We ran DFT-PBEsol on the magnesium copper selenide Mg4CuSe5 (I4/mmm) and found that its unit cell volume is 388.6 Å³ and its number of atoms in the cell is 20.